Simulation summary

[HSE06+SOC] Ga₂BaH₂ in P3̄m1, n-type carriers: absolute Seebeck coefficient S(T = 300 K) at doping level N = 1e+18 cm⁻³ = -20 uV/K, absolute Seebeck coefficient S(T = 300 K) at doping level N = 1e+19 cm⁻³ = -21 uV/K, absolute Seebeck coefficient S(T = 300 K) at doping level N = 1e+20 cm⁻³ = -34 uV/K, absolute Seebeck coefficient S(T = 300 K) at doping level N = 1e+21 cm⁻³ = -21 uV/K
[r2SCAN+SOC] LaAgO2 in R-3m, electrons: absolute Seebeck coefficient S(T = 300 K) at doping level N = 1e+18 cm⁻³ = -475 uV/K, absolute Seebeck coefficient S(T = 300 K) at doping level N = 1e+19 cm⁻³ = -282 uV/K, absolute Seebeck coefficient S(T = 300 K) at doping level N = 1e+20 cm⁻³ = -132 uV/K, absolute Seebeck coefficient S(T = 300 K) at doping level N = 1e+21 cm⁻³ = -64 uV/K
[HSE06+SOC] AuNa₂KO₂ in Pnnm, valence-band holes (remark: The holes are so heavy that they may hop rather than move in bands, which the calculation assumes): absolute Seebeck coefficient S(T = 300 K) at doping level N = 1e+18 cm⁻³ = 785 uV/K, absolute Seebeck coefficient S(T = 300 K) at doping level N = 1e+19 cm⁻³ = 587 uV/K, absolute Seebeck coefficient S(T = 300 K) at doping level N = 1e+20 cm⁻³ = 388 uV/K, absolute Seebeck coefficient S(T = 300 K) at doping level N = 1e+21 cm⁻³ = 192 uV/K
[r2SCAN+SOC] PdSmAs in P6₃mc, valence-band holes (remark: The undoped crystal's own electrons and holes change the coefficient by 10 μV/K or more up to 10²⁰ per cm³ at 300 K, up to 10²⁰ at 600 K and up to 10²¹ at 900 K, and the second set's often at heavier doping and lower temperature too. Those values, of which some even have their sign reversed, hang on the overlap, and on giving electrons and holes the same relaxation time. r2SCAN can close a real gap. In the DFT code and without spin-orbit coupling, HSE06 gives these bands no gap): absolute Seebeck coefficient S(T = 300 K) at doping level N = 1e+18 cm⁻³ = -13 uV/K, absolute Seebeck coefficient S(T = 300 K) at doping level N = 1e+19 cm⁻³ = -13 uV/K, absolute Seebeck coefficient S(T = 300 K) at doping level N = 1e+20 cm⁻³ = -9 uV/K, absolute Seebeck coefficient S(T = 300 K) at doping level N = 1e+21 cm⁻³ = 17 uV/K
[HSE06+SOC] Pd₃Rb₂S₄ in Fmmm, n-type carriers: absolute Seebeck coefficient S(T = 300 K) at doping level N = 1e+18 cm⁻³ = -608 uV/K, absolute Seebeck coefficient S(T = 300 K) at doping level N = 1e+19 cm⁻³ = -411 uV/K, absolute Seebeck coefficient S(T = 300 K) at doping level N = 1e+20 cm⁻³ = -228 uV/K, absolute Seebeck coefficient S(T = 300 K) at doping level N = 1e+21 cm⁻³ = -82 uV/K
[r2SCAN+SOC] CdSbP in C2, n-type carriers (remark: The undoped crystal's own electrons and holes change the coefficient by 10 μV/K or more up to 10¹⁸ per cm³ at 600 K and up to 10¹⁹ at 900 K, and the second set's often at heavier doping and lower temperature too. Those values hang on the gap, and on giving electrons and holes the same relaxation time. r2SCAN usually makes a gap too narrow. HSE06 gives these bands a gap of 0.69 eV): absolute Seebeck coefficient S(T = 300 K) at doping level N = 1e+18 cm⁻³ = -356 uV/K, absolute Seebeck coefficient S(T = 300 K) at doping level N = 1e+19 cm⁻³ = -171 uV/K, absolute Seebeck coefficient S(T = 300 K) at doping level N = 1e+20 cm⁻³ = -63 uV/K
[HSE06+SOC] SnPbTe₂ in P4/mmm, valence-band holes: absolute Seebeck coefficient S(T = 300 K) at doping level N = 1e+18 cm⁻³ = 54 uV/K, absolute Seebeck coefficient S(T = 300 K) at doping level N = 1e+19 cm⁻³ = 120 uV/K, absolute Seebeck coefficient S(T = 300 K) at doping level N = 1e+20 cm⁻³ = 42 uV/K, absolute Seebeck coefficient S(T = 300 K) at doping level N = 1e+21 cm⁻³ = 41 uV/K
[r2SCAN+SOC] Ti₂Mg₂BaO₇ in Imm2, n-type carriers: absolute Seebeck coefficient S(T = 300 K) at doping level N = 1e+18 cm⁻³ = -686 uV/K, absolute Seebeck coefficient S(T = 300 K) at doping level N = 1e+19 cm⁻³ = -488 uV/K, absolute Seebeck coefficient S(T = 300 K) at doping level N = 1e+20 cm⁻³ = -292 uV/K, absolute Seebeck coefficient S(T = 300 K) at doping level N = 1e+21 cm⁻³ = -113 uV/K